Computed values

| Crystal | Symmetry | Theory | Result |
|---|---|---|---|
| CaSc4 | I4/mmm | r²SCAN | E_f 0.11 eV/atom |
| Ga9Fe2Ba | P6/mmm, #191 | r²SCAN | atomic volume 17.8 Å3/atom |